DFT results

Nb2Mn3Os [P63/mmc] was studied in r2SCAN+rVV10, where its volume equals 14 A^3/atom.